Computed values

## tetragonal Pd$_{5}$InP in No. 123
r2SCAN results
phonon-limited resistivity at 300 K along the best direction in r2SCAN, with any correction for spin-orbit coupling: 9.43 μΩ cm